Task: estimate the r²SCAN result for BBr₂O₃RbZn₂ (R32).
Answer: Br quadrupolar coupling constant CQ (absolute value) 155 MHz and highest Br NQR frequency 77.7 MHz

Task: estimate the r²SCAN result for CoTiZn₂ (P2₁/m).
Answer: Co quadrupolar coupling constant CQ (absolute value) 18.1 MHz and highest Co NQR frequency 3.75 MHz

Q: What does r²SCAN give for Lu₂O₅Ti (C2/c)?
A: The Ti quadrupolar coupling constant CQ (absolute value) is 29.8 MHz and the highest Ti NQR frequency is 6.32 MHz.

Q: What does r²SCAN give for Au₂CaGaMg (I4̄m2)?
A: The Mg quadrupolar coupling constant CQ (absolute value) is 0.567 MHz, the highest Mg NQR frequency is 0.170 MHz, the Vzz(Ga) is -1.02 ×10²¹ V/m², the Ga-site field-gradient asymmetry parameter is 0.00, the Ga quadrupolar coupling constant CQ (absolute value) is 4.23 MHz and the highest Ga NQR frequency is 2.11 MHz.

Task: estimate the r²SCAN result for BaF₂OSe₂SrTi₂ (I4mm).
Answer: Sr quadrupolar coupling constant CQ (absolute value) 16.5 MHz, highest Sr NQR frequency 2.75 MHz, Vzz(Ti) 7.40 ×10²¹ V/m², Ti-site field-gradient asymmetry parameter 0.04, Ti quadrupolar coupling constant CQ (absolute value) 44.2 MHz and highest Ti NQR frequency 9.46 MHz

Q: What does r2SCAN+rVV10 give for MnTe₆Ti₂ (C2/m)?
A: The Ti quadrupolar coupling constant CQ (absolute value) is 12.5 MHz and the highest Ti NQR frequency is 2.62 MHz.

Task: estimate the r²SCAN result for Al₂MnNi₈ (C2/m).
Answer: Al quadrupolar coupling constant CQ (absolute value) 2.24 MHz and highest Al NQR frequency 0.612 MHz

Q: What does r2SCAN+rVV10 give for Cl₆FrPa (R3̄m)?
A: The Cl quadrupolar coupling constant CQ (absolute value) is 6.25 MHz and the highest Cl NQR frequency is 3.26 MHz.

Task: estimate the r²SCAN result for AlCu₂Hf (P6₃/mmc).
Answer: Hf quadrupolar coupling constant CQ (absolute value) 675 MHz, highest Hf NQR frequency 145 MHz, Vzz(Al) 2.67 ×10²¹ V/m², Al-site field-gradient asymmetry parameter 0.00, Al quadrupolar coupling constant CQ (absolute value) 9.47 MHz and highest Al NQR frequency 2.84 MHz

Task: estimate the r2SCAN+rVV10 result for BaBi₂CaMg (Cmc2₁).
Answer: Ca quadrupolar coupling constant CQ (absolute value) 1.16 MHz, highest Ca NQR frequency 0.247 MHz, Vzz(Mg) 0.86 ×10²¹ V/m², Mg-site field-gradient asymmetry parameter 0.75, Mg quadrupolar coupling constant CQ (absolute value) 4.16 MHz and highest Mg NQR frequency 1.15 MHz

Q: What does r²SCAN give for Ag₂AlMgZn (P3m1)?
A: The Zn quadrupolar coupling constant CQ (absolute value) is 16.9 MHz, the highest Zn NQR frequency is 5.08 MHz, the Vzz(Al) is -2.83 ×10²¹ V/m², the Al-site field-gradient asymmetry parameter is 0.00, the Al quadrupolar coupling constant CQ (absolute value) is 10.0 MHz and the highest Al NQR frequency is 3.01 MHz.

Q: What does r²SCAN give for Sc2Mn3Ni (P63/mmc)?
A: The Mn quadrupolar coupling constant CQ (absolute value) is 19.9 MHz, the highest Mn NQR frequency is 5.86 MHz, the Vzz(Ni) is 2.09 ×10²¹ V/m², the Ni-site field-gradient asymmetry parameter is 0.67, the Ni quadrupolar coupling constant CQ (absolute value) is 8.17 MHz and the highest Ni NQR frequency is 4.38 MHz.

Q: What does r²SCAN give for Ti2CoNi9 (P4/mmm)?
A: The Co quadrupolar coupling constant CQ (absolute value) is 60.9 MHz and the highest Co NQR frequency is 13.0 MHz.

Q: What does r2SCAN+rVV10 give for Ba₃ClInS₄ (I4/mcm)?
A: The S quadrupolar coupling constant CQ (absolute value) is 12.4 MHz, the highest S NQR frequency is 6.20 MHz, the Vzz(Cl) is -0.116 ×10²¹ V/m², the Cl-site field-gradient asymmetry parameter is 0.00, the Cl quadrupolar coupling constant CQ (absolute value) is 0.229 MHz and the highest Cl NQR frequency is 0.115 MHz.

Task: estimate the r²SCAN result for CrIr₂Ru (P4/mmm).
Answer: Ru quadrupolar coupling constant CQ (absolute value) 20.3 MHz and highest Ru NQR frequency 6.08 MHz

Task: estimate the r²SCAN result for Lu₃Ga₅O₁₂ garnet.
Answer: O quadrupolar coupling constant CQ (absolute value) 3.32 MHz and highest O NQR frequency 0.933 MHz

Q: What does r²SCAN give for Cr4ZnGeN2 (P-6m2)?
A: The Ge quadrupolar coupling constant CQ (absolute value) is 76.4 MHz, the highest Ge NQR frequency is 12.7 MHz, the Vzz(N) is -0.59 ×10²¹ V/m², the N-site field-gradient asymmetry parameter is 0.83, the N quadrupolar coupling constant CQ (absolute value) is 0.293 MHz and the highest N NQR frequency is 0.281 MHz.

Task: estimate the r²SCAN result for MgNY₃ (Cmmm).
Answer: N quadrupolar coupling constant CQ (absolute value) 0.176 MHz and highest N NQR frequency 0.137 MHz

Task: estimate the r²SCAN result for CoNZr₂ (Cmcm).
Answer: N quadrupolar coupling constant CQ (absolute value) 0.914 MHz and highest N NQR frequency 0.694 MHz

Q: What does r²SCAN give for AlSc₂Zn₂ (P4/mbm)?
A: The Zn quadrupolar coupling constant CQ (absolute value) is 10.4 MHz, the highest Zn NQR frequency is 2.87 MHz, the Vzz(Al) is 1.20 ×10²¹ V/m², the Al-site field-gradient asymmetry parameter is 0.00, the Al quadrupolar coupling constant CQ (absolute value) is 4.27 MHz and the highest Al NQR frequency is 1.28 MHz.

Q: What does r²SCAN give for BBaLiS₃ (P2₁/c)?
A: The Ba quadrupolar coupling constant CQ (absolute value) is 14.5 MHz, the highest Ba NQR frequency is 8.03 MHz, the Vzz(B) is 2.41 ×10²¹ V/m², the B-site field-gradient asymmetry parameter is 0.15, the B quadrupolar coupling constant CQ (absolute value) is 2.37 MHz and the highest B NQR frequency is 1.19 MHz.

Task: estimate the r2SCAN+rVV10 result for ClMnS₂Sb (Pnma).
Answer: Sb quadrupolar coupling constant CQ (absolute value) 273 MHz, highest Sb NQR frequency 81.6 MHz, Vzz(Cl) -6.04 ×10²¹ V/m², Cl-site field-gradient asymmetry parameter 0.53, Cl quadrupolar coupling constant CQ (absolute value) 11.9 MHz and highest Cl NQR frequency 6.24 MHz

Q: What does r2SCAN+rVV10 give for BaGaN (Pmma)?
A: The Ga quadrupolar coupling constant CQ (absolute value) is 61.6 MHz, the highest Ga NQR frequency is 31.0 MHz, the Vzz(N) is -4.40 ×10²¹ V/m², the N-site field-gradient asymmetry parameter is 0.71, the N quadrupolar coupling constant CQ (absolute value) is 2.18 MHz and the highest N NQR frequency is 2.02 MHz.

Q: What does r²SCAN give for MoO₆Sr₂Zn (P2₁/c)?
A: The Zn quadrupolar coupling constant CQ (absolute value) is 0.969 MHz, the highest Zn NQR frequency is 0.288 MHz, the Vzz(Mo) is 0.57 ×10²¹ V/m², the Mo-site field-gradient asymmetry parameter is 0.69, the Mo quadrupolar coupling constant CQ (absolute value) is 0.302 MHz and the highest Mo NQR frequency is 0.084 MHz.

Task: estimate the r²SCAN result for SrZnOS (Pnma).
Answer: Zn quadrupolar coupling constant CQ (absolute value) 17.4 MHz, highest Zn NQR frequency 5.10 MHz, Vzz(O) 6.69 ×10²¹ V/m², O-site field-gradient asymmetry parameter 0.63, O quadrupolar coupling constant CQ (absolute value) 4.14 MHz and highest O NQR frequency 1.17 MHz

Q: What does r2SCAN+rVV10 give for rubidium germanium iodide (P2₁2₁2₁)?
A: The Ge quadrupolar coupling constant CQ (absolute value) is 10.0 MHz and the highest Ge NQR frequency is 1.65 MHz.

Q: What does r2SCAN+rVV10 give for InGaThBr6 (P-31c)?
A: The Ga quadrupolar coupling constant CQ (absolute value) is 1.94 MHz, the highest Ga NQR frequency is 0.968 MHz, the Vzz(Th) is 4.12 ×10²¹ V/m², the Th-site field-gradient asymmetry parameter is 0.00, the Th quadrupolar coupling constant CQ (absolute value) is 310 MHz and the highest Th NQR frequency is 93.0 MHz.

Task: estimate the r2SCAN+rVV10 result for As₂BaInK₂ (Pmc2₁).
Answer: In quadrupolar coupling constant CQ (absolute value) 81.4 MHz and highest In NQR frequency 12.5 MHz

Task: estimate the r²SCAN result for Cu2ZnAl (P4/mmm).
Answer: Zn quadrupolar coupling constant CQ (absolute value) 0.121 MHz, highest Zn NQR frequency 0.036 MHz, Vzz(Al) -0.19 ×10²¹ V/m², Al-site field-gradient asymmetry parameter 0.00, Al quadrupolar coupling constant CQ (absolute value) 0.683 MHz and highest Al NQR frequency 0.205 MHz